Simulation summary

Formula	Symmetry	Method	Result
L12 Pd3Sn	Pm-3m	PBEsol+DMFT	electronic specific heat coefficient Cel/T 1.556 mJ/(mol K²)
rhombohedral LiScS2 (lithium scandium sulfide)	R-3m, No. 166	r²SCAN	vib. entropy (50 K) 4.4 J/(mol K); vib. entropy (100 K) 23.2 J/(mol K); vib. entropy (200 K) 68.0 J/(mol K); vib. entropy (298 K) 102.0 J/(mol K); vib. entropy (600 K) 168.0 J/(mol K); vib. entropy (1000 K) 218.0 J/(mol K)